First-principles data

When Ir(001) on SnO2(110) (rutile structure) is calculated with r2SCAN+rVV10, the interfacial distance is 1.59 Å.
We ran r2SCAN+rVV10 on the rhodium(111)/rhombohedral MoB2-type molybdenum diboride (10−14) interface and found that its interfacial distance is 1.86 Å.
When Au(001) on B2O3(01−11) (trigonal boria structure) is calculated with r2SCAN+rVV10, the interfacial distance is 2.71 Å.
When the tantalum(110)/rock salt-type magnesium oxide (001) interface is calculated with r2SCAN+rVV10, the interfacial distance is 2.54 Å.
We ran r2SCAN+rVV10 on the scandium trialuminide (111)/β-NaFeO2-type lithium gallate (010) interface and found that its interfacial distance is 1.99 Å.
We ran r2SCAN+rVV10 on Al(111) on N-ended Ti3AlN(001) (antiperovskite structure) and found that its interfacial distance is 2.06 Å.
We ran r2SCAN+rVV10 on the sodium(110)/zirconia(101) (tetragonal zirconia type) interface and found that its interfacial distance is 1.96 Å.
We ran r2SCAN+rVV10 on the zinc(0001)/scheelite-type strontium molybdate (112) interface and found that its interfacial distance is 1.98 Å.
We ran r2SCAN+rVV10 on the nickel(111)/alumina(0001) (corundum type) interface and found that its interfacial distance is 1.93 Å.
When the rhodium(111)/matlockite-type lanthanum oxybromide (001) interface is calculated with r2SCAN+rVV10, the interfacial distance is 2.59 Å.
We ran r2SCAN+rVV10 on the molybdenum(110)/rhombohedral perovskite-type lanthanum aluminate (10−14) interface and found that its interfacial distance is 1.66 Å.
We ran r2SCAN+rVV10 on the platinum(001)/spinel-type magnesium aluminate (001) interface and found that its interfacial distance is 2.29 Å.
We ran r2SCAN+rVV10 on the aluminum(111)/ζ-Fe2N-type dimolybdenum carbide (101) interface and found that its interfacial distance is 1.63 Å.